Simulation summary

At the PET-MAD-S 1.6 (machine-learned potential) level, monoclinic Nb₃ZrSi₄ in Pm shows a unit cell volume of 126.2 Å³, a number of formula units Z of 1 and a volume per atom of 15.77 Å³. At the r²SCAN level, tetragonal CuCoTi₂ in I4/mmm (remark: doubtful) shows a unit cell volume of 219.7 Å³, a number of formula units Z of 4 and a volume per atom of 13.73 Å³.